Computed values

r2SCAN run on orthorhombic InFe2Y (Pmma) finished: elastic constant (C44) = 49.4 GPa, elastic constant (C55) = 24.1 GPa, elastic constant (C66) = 77.8 GPa
r2SCAN run on rhombohedral Pt7MgLu6 (R-3), (10-10) facet finished: surface energy = 1.3 J/m2
r2SCAN+rVV10 run on FeRh(100) (Pm-3m) grown on Te(10-10) (P3121) (remark: this method failed a lab check: work of separation) finished: work of separation = 2.58 J/m²
r2SCAN run on hexagonal Al3Zn2Sr (P6/mmm) finished: unscreened plasma energy of free electrons = 6.36 eV, lowest plasmon = 12.68 eV, plasmonic quality −ε1/ε2 at 633 nm = 0.34, sunlight absorbed by an opaque piece = 30 %, daylight through a 10 nm film = 15 %, width of hyperbolic range = 0.00 eV
r2SCAN with HSE06 band edges run on monoclinic WYN3 (C2/c), point defect V_Y, Wyck. 4e, frac. coords [0, 0.71, 0.25] (remark: further charges may be stable) finished: transition level above valence band (+1/-3) = 1.30 eV, transition level below conduction band (+1/-3) = 2.07 eV
r2SCAN run on tetragonal Mg2Ba3 (P4/mmm) finished: elastic constant (C11) = 22.0 GPa, elastic constant (C12) = 8.4 GPa, elastic constant (C13) = 9.7 GPa, elastic constant (C33) = 19.5 GPa, elastic constant (C44) = 12.2 GPa, elastic constant (C66) = 12.3 GPa
r2SCAN run on Li5Pd6Sn (Cmmm) finished: electrons per atom (filled shells, Pd 4d) = 9.5, band centre from the Fermi level (filled shells, Pd 4d) = -2.74 eV, electrons per atom (filled shells, Sn 5s) = 1.4, band centre from the Fermi level (filled shells, Sn 5s) = -8.13 eV, electrons per atom (filled shells, Sn 5p) = 2.7, band centre from the Fermi level (filled shells, Sn 5p) = -3.84 eV
r2SCAN+SOC run on rhombohedral ZnGeAsP (R3m) (remark: The undoped crystal's own electrons and holes change the coefficient by 10 μV/K or more up to 10²⁰ per cm³ at 300 K, up to 10²⁰ at 600 K and up to 10²⁰ at 900 K, and the second set's often at heavier doping and lower temperature too. Those values, of which some even have their sign reversed, hang on the overlap, and on giving electrons and holes the same relaxation time. r2SCAN can close a real gap. HSE06 gives these bands a gap of 0.04 eV) finished: undoped Seebeck coefficient with scattering by density of states (300 K) = -70 μV/K, undoped Seebeck coefficient with scattering by density of states (600 K) = -78 μV/K, undoped Seebeck coefficient with scattering by density of states (900 K) = -77 μV/K